We ran r2SCAN+U on Ca2MnZrO6 [P21/c, No. 14] and found that its total spin moment per formula unit is 0.00 μB.

We ran r²SCAN on zinc silicate [I-42d, No. 122] and found that its total magnetic moment is 0.00 μB per formula unit.

When TaMoCo4Al2 [P4/mmm, No. 123] is calculated with PBEsol+SOC (remark: another spin order may be lower), the net moment per formula unit is 4.38 μB.

When RhBi2 [P-1] is calculated with r2SCAN+rVV10, the net moment per formula unit is 0.00 μB.

We ran r2SCANh on Ca7SnGe16O40 [Cm, No. 8] and found that its magnetic moment is 0.00 μB/formula unit.

We ran optB88-vdW on Heusler TiCo2Sn [Fm-3m, No. 225] and found that its total magnetic moment per formula unit is 1.99 μB.

We ran PBE on RuCu2Ga3 [Cmmm, No. 65] and found that its net moment per formula unit is 0.00 μB.

We ran r²SCAN on Mn3Co4Ga [P4/mmm, No. 123] and found that its total magnetic moment per formula unit is 12.02 μB.

We ran HSE12s on 1T-vanadium ditelluride [P-3m1, No. 164] (remark: other calculations of this phase find no net moment) and found that its net magnetic moment is 1.65 μB per formula unit.

We ran r2SCAN+rVV10 on TiSnS3 [P-31m, No. 162] and found that its magnetic moment is 0.00 μB/formula unit.

When Cd5Se4S [Imm2, No. 44] is calculated with r2SCAN+rVV10, the magnetic moment is 0.00 μB per formula unit.

When vacancy-ordered double perovskite Cs2HfBr6 [Fm-3m] is calculated with r2SCAN+rVV10, the net magnetic moment is 0.00 μB/formula unit.

When Ru2Ir2Co3 [Cm] is calculated with r²SCAN (remark: another spin order may be lower), the total spin moment per formula unit is 6.27 μB.

When AlSi [R-3m] is calculated with r²SCAN, the magnetic moment is 0.00 μB/formula unit.

When CoPtPdNi [Pmmm, No. 47] is calculated with vdW-DF2 (remark: another spin order may be lower), the magnetic moment is 3.33 μB/formula unit.

When sodium metaphosphate [P-1, No. 2] is calculated with r²SCAN, the total spin moment per formula unit is 0.00 μB.

When As7I3 [P-3] is calculated with r2SCAN+rVV10, the M_tot per f.u. is 0.00 μB.

When Co2Hf2NbN5 [C2/m] is calculated with r²SCAN, the net magnetic moment is 0.00 μB per formula unit.

We ran r²SCAN on CaYSc4O8 [Pmn21, No. 31] and found that its net moment per formula unit is 0.00 μB.

When Mn2Ir4GaAl [P4/mmm] is calculated with HSE06 (remark: another spin order may be lower), the magnetic moment is 8.64 μB per formula unit.

We ran r2SCAN+D4 on NbOBr2 [P-1] and found that its net magnetisation is 0.00 μB per formula unit.

When VSnTiS6 [Cm, No. 8] is calculated with r2SCAN+D3(BJ) (remark: another spin order may be lower), the net moment per formula unit is 1.00 μB.

When Ba2CuPO [P63/mmc, No. 194] is calculated with r²SCAN, the magnetic moment per formula unit is 0.00 μB.

We ran r²SCAN on La2Fe3Sn5 [P2, No. 3] (remark: the magnetic order is undecided) and found that its total magnetic moment is 7.97 μB/formula unit.